DFT results

[r2SCAN] FeMnO3 in R-3: volume of the unit cell (hexagonal axes, Z = 6) = 294.8 Å³, volume per atom = 9.826 Å³
[r2SCAN] In2N3Y in P63mc: volume of the unit cell (48 atoms) = 740.6 Å³
[HSE06] BaLa2Pt in R-3m: volume of the unit cell (hexagonal axes, 12 atoms) = 515.8 Å³
[r2SCAN] PPt5Sn in P4/mmm: volume of the unit cell (Z = 1) = 111.2 Å³
[PBE+D3(BJ)] MgO2Sn in P4/nmm: volume of the unit cell (8 atoms) = 116.1 Å³
[r2SCAN] O17S6 in P1: volume of the unit cell (Z = 2) = 661.9 Å³
[PET-MAD-S 1.6 (machine-learned potential)] AsGaInSb in R3m: volume of the unit cell (hexagonal axes) = 345.9 Å³, number of formula units Z = 3, volume per atom = 28.82 Å³
[r2SCAN+U+rVV10] Li7O16W5 in P1: volume of the unit cell (Z = 1) = 288.1 Å³, volume per atom = 10.29 Å³
[MACE-MPA-0 (machine-learned potential)] K2NbO6Ta in R3m: volume of the unit cell (hexagonal axes) = 402.2 Å³, number of atoms in the cell = 30
[r2SCAN] NZr4 in Cmce: volume of the unit cell = 390.5 Å³, number of atoms in the cell = 20
[PBEsol] La2Au4Zn2GaSn in C222: volume of the unit cell (20 atoms) = 425.0 Å³, volume per atom = 21.25 Å³
[PBE] elpasolite F6InK2Na: volume of the unit cell (Z = 4) = 665.2 Å³
[HSE06] PtRu3 in Pm-3m: volume of the unit cell = 54.58 Å³, number of atoms in the cell = 4
[PBEsol] ZnSe (zinc selenide) in R3m: volume of the unit cell (hexagonal axes, Z = 15) = 672.6 Å³
[BLYP] SrZrBi2O8 in C2/m: volume of the unit cell = 374.0 Å³, number of atoms in the cell = 24
[PBEsol] ZrIn2Al in I-4m2: volume of the unit cell (Z = 2) = 162.7 Å³